DFT results

crystal & space group & case & theory & remark & result \\
\hline
tetragonal CuHf$_3$(110) slab & P4/mmm, #123 & d$_{slab}$ = 6.6 Å & r²SCAN & - & N(E) within ~0.2 eV of E$_F$ 1.347 states/eV per atom \\
orthorhombic SnAl$_2$O$_5$ & Cmcm, #63 & - & r²SCAN & - & main Raman peak position 880 1/cm; percent of the area under the Raman spectrum due to the strongest band 28; absolute Raman efficiency of the dominant peak 61 ×10⁻⁹ per cm per sr; spectrally integrated Raman efficiency (all bands) 220 ×10⁻⁹ per cm per sr; isotropic average of the electronic dielectric tensor 3.25 \\
orthorhombic Au$_4$Y$_3$Ge$_4$ & Immm, #71 & - & r²SCAN & - & calculated energy gap 0.0 eV \\
TlSbF4 & C2 & -1% biaxial strain in the (001) plane & HISS & - & lowest optical phonon frequency at Γ (imaginary shown as negative) 40.02 1/cm \\
Bi2SiO5 & Cmc21 & Pb on Bi's site, in the growth that favours it most & r2SCAN with HSE06 band edges & - & E$_f$(q = 0, E$_F$ = E$_{VBM}$) 1.23 eV; E$_f$(q = -1, E$_F$ = E$_{VBM}$) 2.33 eV \\
cubic Al$_{12}$AuY$_4$(100) slab & Im$\bar{3}$m, #229 & outermost layer half a plane of Al, subsurface Y$_4$Al$_2$ and, on the other side, outermost layer half a plane of Al, subsurface AuAl$_8$ & r²SCAN & - & surface energy averaged over both terminations 1.31 J/m2; mean surface stress (f$_{xx}$ + f$_{yy}$)/2 (tension positive) 2.0 N/m \\
cubic AgCu$_7$ & Fm$\bar{3}$m, #225 & calculated at 600 K & r²SCAN & - & median MFP of heat-carrying phonons 2.6 nm; v$_{median}$ of heat-carrying phonons 2.3 km s⁻¹; median lifetime of heat-carrying phonons 1.1 ps \\
monoclinic Nd$_4$CuTe$_5$O$_{15}$Cl$_3$ & C2, #5 & - & r2SCAN shifted to the HSE06 gap & 4f levels left out & photon energy at which the direct absorption coefficient reaches 1 μm⁻¹ 3.09 eV; calculated excess of the optical onset over the energy gap 0.10 eV; photon energy at which the direct absorption coefficient reaches 10 μm⁻¹ 5.60 eV; direct contribution to the absorption coefficient at 589 nm 0.00 per μm; theoretical maximum power conversion efficiency of a 0.5 μm thick solar cell from direct absorption 3.2 % \\